Calculated properties

Crystal & Symmetry & Theory & Highest zone-centre vibration of the computed cell [cm⁻¹] \\
\hline
rhombohedral PbTiO3 & R3c & PBEsol & 795.5 \\